{"compound": "Bi5O12V2", "space_group": "C2/m", "system": "spin-paired calculation", "method": "DFT (r2SCAN)", "total energy referenced to the ferromagnetically initialised calculation [meV per V atom]": 123.8}